In₅N₂PAs₂ in R3m by PBEsol => unit cell volume (hexagonal axes, Z = 3) 662.0 Å³
dehydroxylated pyrophyllite (Al2Si4O11) in P-1 by r2SCAN+U+rVV10 => volume of the unit cell 217.1 Å³, number of formula units Z 1
Sr2RhCdN in P4/mmm by LDA => unit cell volume (Z = 1) 106.8 Å³, volume per atom 21.37 Å³
MgCd₄S₅ in I-4 by HSE06 => cell volume 497.6 Å³, number of atoms in the cell 20, volume per atom 24.88 Å³
W3Ir in Pm-3n by r²SCAN => unit cell volume (Z = 2) 124.9 Å³
NaNbO₃ in Fd-3m by r²SCAN => volume of the conventional unit cell 1127 Å³, number of atoms in the cell 80, volume per atom 14.09 Å³
Be3MgTe4 in P-43m by SCAN+rVV10 => volume of the unit cell (Z = 1) 200.1 Å³
Ti₃Ni₄ in R-3 by r²SCAN => unit cell volume (hexagonal axes) 540.4 Å³, number of atoms in the cell 42
zincblende SnGe by PBEsol => unit cell volume (8 atoms) 228.1 Å³
popovite (Cu₅O₂(AsO₄)₂) by r2SCAN+U+rVV10 => unit cell volume 192.3 Å³, number of formula units Z 1
CsBa2InPa2O9 in P4/mmm by r²SCAN => unit cell volume 249.3 Å³, number of formula units Z 1, volume per atom 16.62 Å³
Re₄₇Pb in P-62m by r²SCAN => conventional cell volume 712.3 Å³, number of atoms in the cell 48
2H-WTe2 in P63/mmc by HSE06 => unit cell volume (Z = 2) 163.3 Å³
GeBiSbS₄ in I-4m2 by PBEsol => conventional cell volume 322.7 Å³, number of atoms in the cell 14
Cs2Na2OIBr in I4mm by MACE-MPA-0 (machine-learned potential) => volume of the conventional unit cell (Z = 2) 472.9 Å³, volume per atom 33.78 Å³
TiFeO₃ in Cmcm by PBEsol => unit cell volume (20 atoms) 190.0 Å³